First-principles data

At the DFT (r2SCAN) level, full-Heusler Co2FeGa shows a minimum plasma frequency over polarization directions of 5.96 eV, a plasma frequency anisotropy ω_p,mid/ω_p,max along the principal axes of 1, a solar absorptance of a flat surface of 40 %, a daylight transmittance at a film thickness of 10 nm of 13 %, a plasmonic quality factor −ε_1/ε_2 at 555 nm of 0.51 and a reflectance (555 nm) of 72 %.
According to DFT (r2SCAN), half-Heusler MnPtSb has a minimum plasma frequency over polarization directions of 5.29 eV, a plasma frequency anisotropy ω_p,mid/ω_p,max along the principal axes of 1, a solar absorptance of a flat surface of 50 %, a daylight transmittance at a film thickness of 10 nm of 46 %, a plasmonic quality factor −ε_1/ε_2 at 633 nm of 0.00 and a reflectance (633 nm) of 25 %.
At the DFT (r2SCAN) level, orthorhombic CaAg [No. 63] shows a minimum plasma frequency over polarization directions of 4.48 eV, a plasma frequency anisotropy ω_p,mid/ω_p,max along the principal axes of 0.76, a solar absorptance of a flat surface of 28 %, a plasmonic quality factor −ε_1/ε_2 at 1064 nm of 1.17, a reflectance (1064 nm) of 79 % and a reflectance contrast between polarisations at 1064 nm of 7 points.
According to DFT (r2SCAN), rhombohedral Li2Ca5Sc4O10 [No. 166] has a minimum plasma frequency over polarization directions of 0.20 eV, a plasma frequency anisotropy ω_p,mid/ω_p,max along the principal axes of 1, a solar absorptance of a flat surface of 67 %, a daylight transmittance at a film thickness of 200 nm of 7 %, a plasmonic quality factor −ε_1/ε_2 at 555 nm of 0.00 and a reflectance (555 nm) of 12 %.